I4/mmm SrGa4(112) on P-6m2 MoP(10-10) was studied in r2SCAN+rVV10, where its work of separation W_sep equals 1.91 J/m2, its shortest interatomic distance across the interface equals 2.38 Å and its ΔΦ (SrGa₄ relative to MoP) equals -1.56 eV.
the SrHfO₃(001)/Ba₃Nb₂O₈(011̄2) interface was studied in r2SCAN+rVV10 with HSE06 band edges, where its valence band discontinuity ΔE_v (positive if higher in SrHfO₃) equals 0.493 eV and its conduction band discontinuity ΔE_c (positive if higher in SrHfO₃) equals 0.0455 eV.
Within r2SCAN and r2SCAN+rVV10, the gallium sulfide Ga₂S₃ in I4₁md (remark: signs depend on the cell's orientation) is found to have a linear electrooptic coefficient r33 (ionic term) of -0.35 pm/V, a linear electrooptic coefficient r51 (ionic term) of -0.64 pm/V and a linear electrooptic coefficient r13 (ionic term) of -0.15 pm/V.
Negative charge carriers (e⁻) in magnesium arsenide MgAs₂ in I4₁22 was studied in HSE06+SOC, where its Seebeck coefficient α for a doping density of 1e+18/cm³ at 600 K equals -368 μV/K, its Seebeck coefficient α for a doping density of 1e+19/cm³ at 600 K equals -189 μV/K and its Seebeck coefficient α for a doping density of 1e+20/cm³ at 600 K equals -118 μV/K.
Within optB86b-vdW, Co₂Pt₂NiAl intermetallic in P4mm is found to have a magnetic moment per atom of 0.53 μB per atom.
the silver niobium oxide AgNb₂O₆ in P2₁/c was studied in r2SCAN and HSE06, where its low-frequency dielectric constant equals 36.8.
Within HSE06+SOC, negative charge carriers (e⁻) in BaLaAuTe₂Se in Cmcm is found to have a maximum PF/τ at 300 K with a Seebeck coefficient of at least 100 μV/K in magnitude of 3.9 ×10¹⁰ W/(m K² s) and a maximum PF/τ at 600 K with a Seebeck coefficient of at least 100 μV/K in magnitude of 15 ×10¹⁰ W/(m K² s).
LiWPt₆ intermetallic in P4/mmm was studied in r²SCAN, where its reflectance dip wavelength equals 670 nm and its reflectance at the dip equals 61 %.
Within HSE06, ZnHgSSe in P3m1 (ε_biax = -3% in the (101̄0) plane) is found to have a calculated energy gap of 1.23 eV.
the ytterbium palladium germanide Yb₂Pd₃Ge₅ in Ibam was studied in r²SCAN, where its stiffness matrix element C44 equals 46.1 GPa, its stiffness matrix element C55 equals 24.3 GPa and its stiffness matrix element C66 equals 41.7 GPa.
the cesium calcium iodide Cs₂CaI₄ in I4/mmm was studied in PET-MAD-S 1.6 (machine-learned potential), where its frequency of the lowest Γ-point optical mode (negative values denote imaginary frequencies) equals 19.19 cm-1.
A (110) film of RuNi2Cu2Al5 (about 8 Å thick (on the ordered crystal's own axes), with Pt for the outermost Al) was studied in optB88-vdW, where its density of states N(E) averaged over approximately E_F ± 0.2 eV equals 0.628 states/eV per atom.
Within r²SCAN, Lu₄AsS₃ in I4/mmm is found to have a Lu 5d orbital occupancy per atom of 2.3, a Lu 4f orbital occupancy per atom of 14, a Lu 4f-band center vs. E_F (occupied states) of -6.20 eV, an As 4s orbital occupancy per atom of 1.4, an As 4s-band center vs. E_F (occupied states) of -12.28 eV and an As 4p orbital occupancy per atom of 3.9.
Y₄AlSn₃ intermetallic in Pmm2 was studied in r²SCAN, where its bandgap calculated with spin–orbit coupling (SOC) equals 0.00 eV.
The (101) surface of Fe₈Co₃Pt intermetallic in I4/mmm was studied in r²SCAN, where its WF equals 4.33 eV.
Within r²SCAN, Mg₁₄ZnAl intermetallic in P4/mmm is found to have a DOS at the Fermi level of 0.36 per eV per atom.
Within HSE06, the cesium strontium holmium chloride CsSrHoCl₆ in P312 (remark: 4f levels left out) is found to have a calculated energy gap of 7.01 eV.
YFe₂Al₃ intermetallic in Cmcm was studied in r²SCAN, where its plasma frequency equals 3.01 eV, its RMS Fermi velocity equals 4.07 ×10⁵ m/s, its resistivity–mean free path product (ρλ) equals 24.7 ×10⁻¹⁶ Ω m², its minimum unscreened plasma frequency equals 2.82 eV, its ω_p,max equals 3.25 eV and its ρλ product along the best axis equals 22.9 ×10⁻¹⁶ Ω m².
LiCdPO4 in Pna21 was studied in r²SCAN, where its shortest P–O distance equals 1.52 Å, its shortest Li–O distance equals 2.08 Å and its shortest Cd–O distance equals 2.22 Å.
the tantalum niobium carbide Ta₅NbC₄ in C2/m was studied in r²SCAN, where its real part of the dielectric constant at a wavelength of 633 nm equals 3.8 and its imaginary relative permittivity (2nk) at 633 nm equals 23.
Y₂Pt₂Al intermetallic in Immm was studied in r²SCAN, where its imaginary dielectric function ε_2 (interband only) at 0.5 eV equals 55, its imaginary dielectric function ε_2 (interband only) at 0.75 eV equals 37, its imaginary dielectric function ε_2 (interband only) at 1 eV equals 30, its imaginary dielectric function ε_2 (interband only) at 1.25 eV equals 24, its imaginary dielectric function ε_2 (interband only) at 1.5 eV equals 19 and its imaginary dielectric function ε_2 (interband only) at 2 eV equals 13.
the vanadium cobalt silicide VCoSi in Pnma was studied in r²SCAN, where its magnetic moment per atom equals 0.00 μB per atom.
the sodium gold telluride NaAuTe in P6₃/mmc was studied in HSE06, where its calculated energy gap equals 0.00 eV.
S phase (MgCuAl₂) was studied in r²SCAN, where its ρλ along the worst axis equals 16.1 ×10⁻¹⁶ Ω m².
Experiment gives ZnO (P63mc) a refractive index of 2.01 (approximate). Experiment gives ZnO (wurtzite, P63mc) an electronic permittivity of 3.7 (298 K). Within r2SCAN shifted to the HSE06 gap, rock-salt ZnO in Fm-3m is found to have a refractive index extrapolated to infinite wavelength of 2.08, an optical permittivity ε_opt of 4.31, a refractive index at a wavelength of 589 nm of 2.13, an Abbe number (ν_d) of 28, a direct optical absorption onset E_onset at 1 μm⁻¹ of 3.96 eV and a calculated absorption onset relative to the band gap of 1.22 eV.
CsGd(NH₂)₄ in Cc was studied in r²SCAN, where its convex hull distance ΔE_hull equals 0.0 meV per atom, its cohesive energy per atom equals 3.63 eV per atom and its crystal density equals 3.30 g/cm3.
Within r²SCAN, the H interstitial next to a Mg dopant on a Si site in beta-Si₃N₄ in P6₃/m is found to have a (0/−1) level relative to the valence band maximum of 0.24 eV and a (−1/−3) level relative to the valence band maximum of 3.99 eV.
Br on S's site in Ta2Sb2S7 in Imm2 (site 4d at 0 0.39 0.58) was studied in HSE06 (remark: further charges may be stable), where its (+1/0) level relative to the valence band maximum equals 0.64 eV and its (+1/0) level's depth below the conduction band minimum equals 0.01 eV.
Within HSE06, N on O's site next to Ta on Sn's site in rutile SnO2 in P42/mnm (remark: N_O–Ta_Sn(+6) may not be converged; the host may rearrange around N_O–Ta_Sn(+6); N_O(+5) can rearrange into a lower defect; N_O(+5) may not be converged; the host may rearrange around N_O(+5)) is found to have a pair binding energy (energy released on pairing) for Fermi level at the valence band maximum of -0.51 eV.
Ti₄ZnGa₅ intermetallic in P4/m (spin-orbit: if heavy) was studied in r²SCAN, where its r2SCAN logarithmically averaged phonon energy ħω_log, with the spin-orbit coupling correction if any equals 21.1 meV and its λ_ep⟨(ħω)²⟩ in r²SCAN, including any correction for spin–orbit coupling equals 158 meV².
CuNi(SO₄)₂ in P2₁/c was studied in r2SCAN+U, where its Neel temperature equals 32 K, its magnetic transition temperature from mean-field theory (MFT) equals 41 K, its Curie–Weiss temperature equals -35 K, its width of the magnon spectrum equals 23 meV, its maximum spin wave speed c_max equals 7.1 km s⁻¹ and its smallest spin wave velocity equals 4.0 km s⁻¹.
PbBeSi₂O₆ in C2/c was studied in r²SCAN, where its hole mass along an axis tilted 12° from [101̄] equals 3.6 mₑ, its hole mass along an axis tilted 22° from [101] equals 4.5 mₑ and its m_h* (∥ b) equals 6.1 mₑ.